DFT results

| formula | space group | theory | result |
|---|---|---|---|
| S1 Te4 Zn5 | I-4m2 | DFT (PBEsol) | cell volume 520.0 Å³; number of formula units Z 2 |
| Cd1 Pb3 Se3 Te1 | R3m | HSE06 hybrid DFT | cell volume (hexagonal axes) 787.9 Å³; number of atoms in the cell 24; volume per atom 32.83 Å³ |
| CaBe8N6 | C2/m | r2SCANh | cell volume 222.0 Å³; number of formula units Z 2 |
| Pt4 S1 Se4 Te3 | Pm | r2SCAN+D3(BJ) | cell volume 262.9 Å³; number of atoms in the cell 12 |
| strontium lanthanum nitride (Sr5LaN4) | C2/m | DFT (PBEsol) | cell volume (20 atoms) 467.4 Å³; volume per atom 23.37 Å³ |
| SrPb3 intermetallic | Pm-3m | OFR2 | cell volume 121.2 Å³; number of formula units Z 1 |
| YPtCu4 intermetallic | F-43m | DFT (PBE) | cell volume 355.6 Å³; number of atoms in the cell 24 |
| calcium nickel iridium nitride (Ca2NiIrN2) | Pmmm | r2SCAN meta-GGA | cell volume (Z = 1) 93.60 Å³ |
| As1 B4 P1 Sb2 | P3m1 | r2SCAN meta-GGA | cell volume 123.0 Å³; number of formula units Z 1; volume per atom 15.38 Å³ |
| Mg6GaBi3 intermetallic | Pbam | r2SCAN+rVV10 | cell volume 517.4 Å³; number of atoms in the cell 20 |
| tantalum niobium phosphide (TaNbP2) | P3m1 | DFT (PBE) | cell volume 78.42 Å³; number of formula units Z 1 |
| MoTaW2 intermetallic | P4/mmm | r2SCAN meta-GGA | cell volume (Z = 1) 65.04 Å³ |